{"compound": "MnHfF6", "space_group": "Fm-3m, no. 225", "method": "r²SCAN", "calculated band gap [eV]": 3.93}
{"compound": "C6H3Cl3", "space_group": "C2/c, no. 15", "system": "pressurized to 3 GPa", "method": "LDA", "m_e* [mₑ]": 2.52}
{"compound": "Ga2AlAsTe3", "space_group": "Cm, no. 8", "system": "calculated at 300 K", "method": "r2SCAN+rVV10", "median free path ℓ of the phonons that carry heat [nm]": 38, "median v_g (heat carriers) [km s⁻¹]": 1.6, "median lifetime of heat-carrying phonons [ps]": 25}
{"compound": "KPb2Cl5", "space_group": "P21/c, no. 14", "method": "r2SCAN+rVV10", "46 component of the elastic stiffness tensor in Voigt notation [GPa]": 0.2}
{"compound": "ordered YSe0.25S0.75", "space_group": "P63/mmc, no. 194", "method": "r²SCAN", "modulus of rigidity (G) [GPa]": 48.2, "modulus of elasticity [GPa]": 124, "Poisson's ratio σ": 0.28, "ρ [g/cc]": 5.04, "bulk modulus of elasticity [GPa]": 94.2, "A^U": 0.73}
{"compound": "ZrMnGa5", "space_group": "P4/mmm, no. 123", "method": "r2SCAN + SOC", "magnetic anisotropy constant K [MJ/m³]": -0.34, "magnetic anisotropy ΔE [meV per magnetic atom]": -0.25}
{"compound": "YInO3", "space_group": "P63cm", "method": "BLYP", "ΔH_f [eV/atom]": -2.66}
{"compound": "MgHg3O4", "space_group": "P-43m", "method": "GAM", "remark": "doubtful: the cell is unstable against strain in DFT", "Voigt–Reuss–Hill shear modulus [GPa]": 20.00, "aggregate Young's modulus Y (VRH) [GPa]": 55.43, "stiffness matrix element C11 [GPa]": 94.86, "stiffness matrix element C12 [GPa]": 73.87, "stiffness matrix element C44 [GPa]": 30.75, "ν_VRH": 0.386}
{"compound": "Li2Sn2BrCl5", "space_group": "P1, no. 1", "method": "HSEsol", "lowest optical phonon frequency at Γ (imaginary shown as negative) [cm-1]": 47.79}
{"compound": "CuMgV2O7", "space_group": "P2/c, no. 13", "method": "r²SCAN", "energy separation to the next valence band of the same spin [eV]": 0.00}
{"compound": "SrAg2SiSe4", "space_group": "I-42m, no. 121", "method": "PBEsol", "calculated band gap [eV]": 0.00}
{"compound": "Cu16Mg8Sn7RuTe32", "space_group": "I-42m, no. 121", "method": "r2SCAN+rVV10", "modulus of rigidity (G) [GPa]": 19, "modulus of elasticity [GPa]": 52}
{"compound": "hcp Al", "space_group": "P63/mmc", "system": "+1.6% uniaxial strain along [0001], other dimensions held", "method": "HISS", "remark": "doubtful: the k-mesh, or the interpolation on it, may be too coarse", "mean density of states in a window of roughly ±0.2 eV centred on E_F [states/eV per atom]": 0.363}
{"compound": "Zr4MoNi", "space_group": "F-43m", "method": "r²SCAN", "interband part of Im ε(ω) at a photon energy of 3 eV": 18, "interband part of Im ε(ω) at a photon energy of 5 eV": 11}
{"compound": "Ga8GeAs6Te(331) surface", "space_group": "F-43m, no. 216", "method": "r²SCAN", "remark": "may be polar", "surface energy [J/m^2]": 0.76}
{"compound": "V6O13", "space_group": "Cm, no. 8", "method": "HSE06", "highest V on-site moment magnitude within atom-centered spheres [μ_B]": 0.99, "highest O on-site moment magnitude within atom-centered spheres [μ_B]": 0.14}